Computed values

Na3P (Fm-3m) was studied in r²SCAN+rVV10, where its cell volume V (Z = 4) equals 327.5 Å³ and its volume per atom equals 20.47 Å³.
hexagonal Zr$_{6}$BSb$_{2}$ (#189) was studied in DFT-PBEsol, where its unit cell volume (9 atoms) equals 180.2 Å³.
tetragonal Ag$_{2}$MgGeO$_{4}$ (#82) was studied in DFT-r2SCAN, where its unit cell volume equals 219.8 Å³, its number of formula units Z equals 2 and its volume per atom equals 13.74 Å³.
monoclinic CuZnInSe$_{3}$ (#8) was studied in DFT-r2SCAN, where its volume of the unit cell equals 287.2 Å³ and its number of formula units Z equals 2.
Within r²SCAN+rVV10, NaGaSb4 (Pnma) is found to have a conventional cell volume (24 atoms) of 722.6 Å³ and a volume per atom of 30.11 Å³.
Within r²SCAN+rVV10, monoclinic Ho$_{2}$SeS$_{2}$ (#15) is found to have a cell volume V (20 atoms) of 512.6 Å³.
Within r²SCAN+rVV10, trigonal LuTeI (#156) is found to have a cell volume V of 107.7 Å³, a number of formula units Z of 1 and a volume per atom of 35.89 Å³.
4H-Si was studied in AM05, where its conventional cell volume (8 atoms) equals 160.5 Å³.
orthorhombic Al$_{2}$NP (#51) was studied in rev-vdW-DF2, where its volume of the conventional unit cell (Z = 2) equals 115.9 Å³ and its volume per atom equals 14.48 Å³.
Within PET-OMat-S+D3(BJ) (machine-learned potential), W4Se5Te3 (P3m1) is found to have a conventional cell volume of 258.9 Å³ and a number of atoms in the cell of 12.
monoclinic Si$_{2}$CGe (#12) was studied in BLYP (remark: doubtful: a label or description may not fit the structure that was computed), where its unit cell volume equals 147.6 Å³, its number of atoms in the cell equals 8 and its volume per atom equals 18.45 Å³.
Within DFT-r2SCAN, ZnAl$_{2}$O$_{4}$ spinel (#227) is found to have a cell volume (Z = 8) of 527.5 Å³ and a volume per atom of 9.420 Å³.
gray antimony (Sb) was studied in DFT-PBEsol, where its unit cell volume (hexagonal axes, 6 atoms) equals 177.3 Å³.
tetragonal CaMg$_{30}$MnO$_{32}$ (#123) was studied in r²SCAN+U, where its unit cell volume equals 609.3 Å³ and its number of formula units Z equals 1.
orthorhombic IrSbSe (#29) was studied in DFT-r2SCAN, where its conventional cell volume equals 241.7 Å³ and its number of formula units Z equals 4.
Ba2ZrSnO6 (P4/mmm) was studied in DFT-HSE06, where its volume of the unit cell equals 143.7 Å³ and its number of formula units Z equals 1.
orthorhombic Cu$_{2}$InBi (#25) was studied in DFT-HSE06, where its volume of the conventional unit cell equals 81.41 Å³ and its number of formula units Z equals 1.
tetragonal Al$_{2}$CS (#122) was studied in DFT-r2SCAN, where its unit-cell volume (Z = 4) equals 243.5 Å³.
tetragonal AgSnTe$_{2}$ (#123) was studied in r²SCAN+rVV10, where its unit cell volume equals 110.2 Å³ and its number of formula units Z equals 1.
rhombohedral Sn$_{6}$Si$_{3}$Ge (#160) was studied in r²SCAN+SOC, where its unit-cell volume (hexagonal axes) equals 871.1 Å³ and its number of formula units Z equals 3.
antiperovskite Mn3PdN (Pm-3m) was studied in DFT-r2SCAN, where its cell volume equals 63.00 Å³ and its number of formula units Z equals 1.
Within r²SCAN+D3(BJ), AsCl2F (Cm, no. 8) (remark: doubtful: it relaxed to a cell whose proportions differ from the given one's by over 8%) is found to have a cell volume (Z = 2) of 204.8 Å³ and a volume per atom of 25.60 Å³.
tetragonal Y$_{4}$Zr$_{4}$PbSb$_{3}$ (#107) was studied in DFT-PBEsol, where its unit cell volume (24 atoms) equals 598.4 Å³ and its volume per atom equals 24.93 Å³.
tetragonal BaSrHfTiO$_{6}$ (#129) was studied in DFT-r2SCAN, where its unit-cell volume equals 267.1 Å³, its number of formula units Z equals 2 and its volume per atom equals 13.36 Å³.
Within r²SCAN+U, Sc11W5O32 (P2) is found to have a unit cell volume of 557.3 Å³ and a number of formula units Z of 1.
Within DFT-PBE, BS (R-3m) is found to have a unit cell volume (hexagonal axes, Z = 6) of 198.1 Å³.
cubic UPt$_{5}$ (#216) was studied in MACE-MPA-0 (machine-learned potential), where its conventional cell volume (Z = 4) equals 420.3 Å³.
Within PBE+U, monoclinic Li$_{2}$FeO$_{3}$ (#9) is found to have a unit cell volume of 209.3 Å³ and a number of formula units Z of 4.
orthorhombic SrPaS$_{3}$ (#62) was studied in DFT-r2SCAN, where its unit cell volume equals 498.4 Å³ and its number of formula units Z equals 4.
Within DFT-r2SCAN, ScHfN2 (P63/mmc) is found to have a unit-cell volume (Z = 2) of 92.51 Å³.
Within r²SCAN+D3(BJ), Ta2TiSnS8 (P-1) is found to have a volume of the conventional unit cell of 250.0 Å³, a number of atoms in the cell of 12 and a volume per atom of 20.83 Å³.
rhombohedral In$_{2}$TeSe$_{5}$ (#160) was studied in r²SCAN+rVV10, where its unit-cell volume (hexagonal axes) equals 659.8 Å³, its number of formula units Z equals 3 and its volume per atom equals 27.49 Å³.